tetragonal strontium hafnate (space group P4/mbm) was studied in DFT-PBEsol, where its conventional cell volume (Z = 2) equals 134.8 Å³.
Zn2SiGeP4 (space group I-4) was studied in DFT-PBE, where its unit cell volume equals 322.4 Å³ and its number of atoms in the cell equals 16.
Within DFT-PBEsol, Ru5Cu2Ni (space group R-3m) is found to have a volume of the conventional unit cell (hexagonal axes, 24 atoms) of 304.1 Å³ and a volume per atom of 12.67 Å³.
Within r²SCAN+rVV10, Mg3Sb2 (space group R-3c) is found to have a volume of the unit cell (hexagonal axes, 30 atoms) of 815.4 Å³.
Within PET-OMAD-S (machine-learned potential), tetragonal Sn2Cd2SeTe3 (space group I4/mmm) is found to have a unit cell volume of 442.4 Å³ and a number of formula units Z of 2.
Within DFT-PBEsol, monoclinic Ti2IrNiSi4 (space group Pm) is found to have a volume of the conventional unit cell of 108.2 Å³, a number of formula units Z of 1 and a volume per atom of 13.53 Å³.
trigonal Hg4SSeTe2 (space group P3m1) was studied in Stillinger-Weber (force field), where its cell volume equals 239.3 Å³ and its number of formula units Z equals 1.
Within PET-OMat-S (machine-learned potential), orthorhombic CoNiAl2 (space group Pmma) is found to have a volume of the unit cell (Z = 2) of 94.67 Å³.